Calculated properties

| Compound | Theory | Result |
|---|---|---|
| R-3m Sr2NI(0001) on I4/mmm Ba2HfS4(110) | r2SCAN+rVV10 with HSE06 band edges | valence band step from Ba2HfS4 to Sr2NI 0.62 eV; conduction band step from Ba2HfS4 to Sr2NI 1.79 eV |
| cubic sodium bromide (110)/orthorhombic Sr2PdO3(001) heterojunction, fit 2 | r2SCAN+rVV10 with HSE06 band edges | valence band step from Sr2PdO3 to NaBr -2.09 eV; conduction band step from Sr2PdO3 to NaBr 1.21 eV |
| cubic germanium(110)/orthorhombic antimony trisulfide (100) heterojunction | r2SCAN+rVV10 with HSE06 band edges | valence band step from Sb2S3 to Ge 1.62 eV; conduction band step from Sb2S3 to Ge 0.510 eV |
| P63/mmc BN(0001) on F-43m InP(110) | r2SCAN+rVV10 with HSE06 band edges | valence band step from InP to BN -1.07 eV; conduction band step from InP to BN 3.06 eV |
| P63mc CdSe(11-20) on I41/a AgTcO4(112) | r2SCAN+rVV10 with HSE06 band edges | valence band step from AgTcO4 to CdSe 1.46 eV; conduction band step from AgTcO4 to CdSe 0.40 eV |
| wurtz-stannite copper zinc silicon sulfide (010)/6H silicon carbide (10-10) heterojunction | r2SCAN+rVV10 with HSE06 band edges | valence band step from SiC to Cu2ZnSiS4 0.68 eV; conduction band step from SiC to Cu2ZnSiS4 0.46 eV |
| 6H SiC(0001)B on P-3m1 PtS2(0001) | r2SCAN+rVV10 with HSE06 band edges | valence band step from PtS2 to SiC 0.09 eV; conduction band step from PtS2 to SiC 1.81 eV |
| fluorite calcium fluoride (111)/hexagonal tungsten diselenide (0001) heterojunction | r2SCAN+rVV10 with HSE06 band edges | valence band step from WSe2 to CaF2 -4.45 eV; conduction band step from WSe2 to CaF2 3.62 eV |